First-principles data

r2SCAN+rVV10 gives Fr2Np2S5 in Cmce an energy of formation of -1.71 eV per atom.
r2SCAN+U predicts that BiNi2SbO6 in R3 has an energy of formation of -1.40 eV per atom.